Calculated properties

When orthorhombic CaGa2O4 [No. 33] is calculated with r2SCAN+SOC, the energy separation of the spin-split valence bands is 5 meV, the valence-band spin-splitting coefficient α is 0.11 eV Å and the conduction-band spin splitting Δc is 0.00 meV.

We ran PBEsol+DMFT at 600 K with a fixed double counting, paramagnetic on cubic NiPd6In [No. 225] (double counting: fixed, kelvin: 600) and found that its paramagnetic DMFT band gap is 0.0 eV, its DMFT long-time local moment along one axis in the paramagnetic state, maximum over sites is 0.70 Bohr magnetons and its largest equal-time local moment along one axis in DMFT is 1.06 Bohr magnetons.

When tetragonal HfNiIr2 [No. 123] is calculated with r²SCAN, the volume per atom is 14.5 Å³/atom.

When tetragonal La2ScAlO [No. 123] is calculated with r²SCAN, the bare Drude plasma energy is 2.62 eV, the smallest eigenvalue of the unscreened plasma frequency tensor is 2.37 eV, the energy of the lowest plasmon mode is 8.74 eV, the solar absorptance of an opaque sample is 43 %, the visible light transmission (VLT) through a 10 nm film is 24 % and the width of the hyperbolic region is 0.00 eV.

When a (101) slab of tetragonal Zr2Zn [No. 139] (outermost layer Zr, subsurface Zn) is calculated with r²SCAN, the shift of the outer Zr atoms toward the vacuum, relative to the slab midplane is -0.26 Å.

We ran r²SCAN on NdCrOS2 [C2/m] and found that its density of states effective mass for electrons is 2.5 m_0, its Nc at 300 K is 9.7e+19 cm^-3, its splitting between the lowest CB and the next like-spin CB is 0.45 eV, its energy separation to the opposite-spin conduction band minimum is 0.42 eV, its hole effective mass mh* is 0.41 m_0 and its mh* (DOS) is 0.44 m_0.

When hexagonal MgTa3S6 [No. 182] is calculated with r²SCAN, the bare Drude plasma energy is 2.58 eV, the smallest eigenvalue of the unscreened plasma frequency tensor is 1.61 eV, the energy of the lowest plasmon mode is 0.91 eV, the width of the transparent window on the high-energy side of the plasmon is 1.04 eV, the solar absorptance of an opaque sample is 70 % and the visible light transmission (VLT) through a 10 nm film is 54 %.

We ran r²SCAN on FeNi9Zn2 [P4/mmm] and found that its volume per atom is 10.9 Å³/atom.

When trigonal YCuSeS [No. 156] is calculated with r²SCAN, the NN Cu–S separation is 2.28 Å, the NN Cu–Se separation is 2.46 Å and the NN Y–S separation is 2.69 Å.

When HfMo4N4 [I4/m] is calculated with GGA-PBEsol, the N(E) within ~0.2 eV of EF is 0.461 states/eV per atom.

We ran HSE06 on rhombohedral NaFe3(CO3)4 [No. 155] and found that its maximum absolute local magnetic moment on Fe (atomic-sphere integration) is 3.72 Bohr magnetons.

When Al(110) [Fm-3m]/Rb2O(110) [Fm-3m], fit 3 is calculated with r2SCAN+rVV10, the minimum atom–atom distance between film and substrate is 1.74 Å and the interfacial dipole is 3.31 eV.

When K3Na2TeO6 [C2/m] is calculated with r²SCAN, the O spin moment magnitude (with SOC) is 0.15 Bohr magnetons and the net μ_spin (SOC) is 1.00 μB per formula unit.

We ran r²SCAN on monoclinic Cd2ZnHgS4 [No. 6] (1 + 1 superlattice) and found that its calculated band gap Eg is 1.05 eV.

When orthorhombic tridymite (SiO2) [No. 20] (+2% biaxial strain in the (100) plane, other dimensions held) is calculated with non-SCC DFTB (tight binding), the strain energy is 3.730 meV atom⁻¹ and the mean biaxial stress (tension positive) is 2.147 GPa.

We ran HSEsol on a 2D form of monoclinic HgTeSe2 [No. 12] (3 layers) and found that its calculated lowest direct bandgap is 1.196 eV.